BiCu6O8Br [Fm-3m, No. 225]; r2SCAN; energy above hull 0.0 meV/atom; cohesive energy 3.96 eV/atom; states at Fermi level 0.05 per eV per atom; unenhanced Sommerfeld coefficient 1.8 mJ/(mol K²); density 6.72 g/cm³; formation energy with spin-orbit coupling -0.821 eV/atom
La2SiC [P1, No. 1]; r2SCAN; energy above hull 23 meV/atom; cohesive energy 5.59 eV/atom; states at Fermi level 0.51 per eV per atom; unenhanced Sommerfeld coefficient 4.76 mJ/(mol K²); density 5.48 g/cm³